According to r2SCAN, BaIr$_2$Ga$_2$ (Fddd) has a cell volume (Z = 8) of 863.6 Å³.

According to LDA, MgCdSe$_2$ (I$\bar{4}$2d) has a conventional cell volume of 418.5 Å³ and a number of formula units Z of 4.

At the r2SCAN level, NpAsS (P4/nmm) shows a unit cell volume (6 atoms) of 128.9 Å³.

At the PBEsol level, GaAl3AsSb3 (P3m1) shows a volume of the conventional unit cell (8 atoms) of 220.3 Å³ and a volume per atom of 27.54 Å³.

At the r2SCAN+rVV10 level, BaCaAuSb (F-43m) shows a unit cell volume (Z = 4) of 485.6 Å³.

According to PBE+D3(BJ), ε-InSe has a unit-cell volume of 234.6 Å³ and a number of atoms in the cell of 8.

According to r2SCAN, HfPd$_7$Au$_4$ (P$\bar{1}$) has a conventional cell volume of 193.0 Å³, a number of atoms in the cell of 12 and a volume per atom of 16.08 Å³.

According to PBEsol, ScIn$_5$Y$_2$N$_8$ (Pm) has a cell volume V of 205.4 Å³ and a number of formula units Z of 1.

According to HISS, In$_3$Sn (Pm$\bar{3}$m) has a volume of the conventional unit cell (4 atoms) of 107.4 Å³.

According to optPBE-vdW, Ti3InB (Pm-3m) has a volume of the conventional unit cell of 81.80 Å³ and a number of formula units Z of 1.

According to PET-OMat-S (machine-learned potential), MgMn$_6$Sn$_5$Ge (P6mm) has a unit cell volume of 223.3 Å³ and a number of formula units Z of 1.

At the LDA level, Ba2AuAs (R-3m) shows a unit cell volume (hexagonal axes) of 412.6 Å³, a number of atoms in the cell of 12 and a volume per atom of 34.38 Å³.